[r2SCAN meta-GGA] Ti2MoNi (P4/mmm), (110) surface, 8.7 Å film: surface formation energy = 2.3 J/m2
[HSE06 hybrid DFT] Ag₃ClF₂ (Pmmn, No. 59): theoretical VBM–CBM gap = 1.5 eV
[r2SCAN+rVV10] BaCuAs (P6̄m2, No. 187): electron band mass = 1.80 m0
[r2SCAN meta-GGA] Ba₆Rh₂Te (P3̄1m, No. 162): shear modulus μ = 6.6 GPa, E = 17.8 GPa, ν = 0.35, density = 4.58 g/cc, B = 19.4 GPa, universal elastic anisotropy index = 1.4
[r2SCAN+U+rVV10] Co(H₂PO₂)Cl·H₂O (Pbca, No. 61): closest H–O contact distance = 0.97 angstrom, closest H–P contact distance = 1.40 angstrom, closest P–O contact distance = 1.52 angstrom, closest Co–O contact distance = 2.06 angstrom, closest H–Cl contact distance = 2.34 angstrom
[r2SCAN meta-GGA] rutile GeO₂, interstitial Al (Alᵢ) diffusion, +3 charge state: [0 0 1] migration barrier = 0.55 eV, three-dimensional diffusion barrier (upper limit) = 1.64 eV
[r2SCAN meta-GGA] LaFeCoP₂ (I4̄m2, No. 119): V/N = 16 A^3/atom
[r2SCAN meta-GGA] K₂UAs₂O₉ (Pmmn, No. 59): number of electrons in occupied 4s states per As atom = 0.5, arsenic 4s band centre (filled states only, valence band top at zero) = -8.12 eV, number of electrons in occupied 4p states per As atom = 1.2, arsenic 4p band centre (filled states only, valence band top at zero) = -4.35 eV, number of electrons in occupied 2p states per O atom = 4.8, oxygen 2p band centre (filled states only, valence band top at zero) = -2.08 eV
[GGA-PBEsol] Zr₂AlN (R3̄m, No. 166): lowest optical phonon frequency at Γ (imaginary shown as negative) = 143.1 cm-1
[r2SCAN+rVV10 with HSE06 band edges] Cd(0001)/corundum-structured Al₂O₃(112̄0): Ec − EF at the interface = 2.46 eV
[r2SCAN meta-GGA] K₂BiTi₂NbO₉ (Pmm2, No. 25): ΔEf = -2.7 eV atom⁻¹
[r2SCAN with HSE06 band edges] Lu₂O₂(O₂) (C2/m, No. 12), substitutional C on the O site, site 4i at 0.4 0 0.55: spectral width of the emission at T = 300 K (h⁺ capture, initial q = -2) = 0.61 eV
[r2SCAN meta-GGA] ZrSb₂ (I4/mcm, No. 140): real dielectric function ε1(633 nm) = 16, absorptive part ε2 of the complex permittivity for 633 nm light = 22
[r2SCAN meta-GGA] Sr6ZnIr2O12 (C2/m): K0 = 126 GPa
[r2SCAN+rVV10] ZrO₂(100) [Pca2₁]/LuNbO₄(010) [C2/c] stack: ideal work of separation = 2.33 J/m2, minimum atom–atom distance between film and substrate = 2.25 angstrom, interface dipole = 0.39 eV
[r2SCAN meta-GGA] BaAg₂SiS₄ (I222, No. 23): direction-averaged hole mass mh (harmonic mean) = 0.463 m0
[r2SCAN meta-GGA] Ag₃Sn₂Ge₃P₆ (I4̄3m, No. 217), (2 1 1) facet, Ag-terminated, with Ge₂P₂ beneath, from the bulk band edges: surface ionization potential (IP) = 4.5 eV
[r2SCAN meta-GGA] PaCu₂Sn (P6₃/mmc, No. 194): C_abs/V of a small sphere in water (400–700 nm) = 13 μm²/μm³, C_abs/V of a small sphere in water (700–1350 nm) = 4.2 μm²/μm³
[r2SCAN + spin-orbit coupling] LuY3O6 (C2): energy separation of the spin-split valence bands = 40 meV, valence-band linear Rashba/Dresselhaus spin-splitting coefficient = 0.12 eV Å, conduction band spin-splitting energy = 0.00 meV
[GGA-PBEsol] Cu₂ZnSiS₂Se₂ (Fmm2, No. 42), -3% biaxial strain in the (001) plane, other dimensions held: lowest optical phonon frequency at Γ (imaginary shown as negative) = 61.05 cm-1
[HSE06 hybrid DFT] LiCm₂RuO₆ (P2₁/c, No. 14): theoretical direct gap Eg^dir = 2.36 eV
[r2SCAN meta-GGA] Sc₅O₂ (C2/c, No. 15), (5 1 0) facet (remark: on (510), next to Sc): r2SCAN activation energy for dissociation of adsorbed CH₄ = 0.66 eV, dissociative adsorption barrier of gas-phase CH₄ (r2SCAN) = 0.503 eV, final-state energy for CH₄ dissociation onto adjacent sites (r2SCAN) = -1.47 eV, r²SCAN transition state energy for dissociative chemisorption of CH₄ = 0.50 eV
[HSE03] VOF (P41212): theoretical VBM–CBM gap = 2.2 eV
[r2SCAN meta-GGA] ScTiIr₂ (P4/mmm, No. 123): stiffness matrix element C11 = 372 GPa, stiffness matrix element C12 = 98.6 GPa, stiffness matrix element C13 = 137 GPa, stiffness matrix element C33 = 313 GPa, stiffness matrix element C44 = 82.4 GPa, stiffness matrix element C66 = 74.1 GPa